Simulation summary

| Compound | Symmetry | Theory | Result |
|---|---|---|---|
| ScGaO3 | R3 | GGA-PBEsol | volume of the conventional unit cell (hexagonal axes) 330.4 Å³; number of atoms in the cell 30; volume per atom 11.01 Å³ |
| Sn2In7 | P-31m | PET-OMat-S (machine-learned potential) | volume of the conventional unit cell 250.2 Å³; number of atoms in the cell 9; volume per atom 27.80 Å³ |
| ordered Sn0.25Si0.5Ge0.25 | P3m1 | revTPSS | volume of the conventional unit cell 97.56 Å³; number of atoms in the cell 4 |
| LaCaCsBr6 | P312 | GGA-PBEsol | volume of the conventional unit cell 382.5 Å³; number of atoms in the cell 9 |
| BiSrCsBr6 | P312 | CAM-B3LYP | volume of the conventional unit cell (9 atoms) 420.8 Å³ |
| HeFe2F6 | Fm-3m | r²SCAN+U | volume of the conventional unit cell (Z = 4) 459.7 Å³ |
| IrBi6O12 | R-3 | r²SCAN | volume of the conventional unit cell (hexagonal axes) 864.7 Å³; number of atoms in the cell 57 |
| WMgSe4 | P2/c | GGA-PBEsol | volume of the conventional unit cell 277.0 Å³; number of atoms in the cell 12 |